Simulation summary

a-Ga₀.₁₉Ge₀.₂₅Te₀.₁Se₀.₄₆ by r²SCAN with HSE06's shift (remark: a learned potential made the glass) → refractive index at a wavelength of 1550 nm 3.081
amorphous As33Ge32Te35 by r²SCAN with HSE06's shift (remark: a learned potential made the glass) → refractive index at a wavelength of 1550 nm 4.497
a-As₀.₂₈Sb₀.₂₇Te₀.₄₅ by r²SCAN with HSE06's shift (remark: a learned potential made the glass) → refractive index at a wavelength of 1550 nm 5.037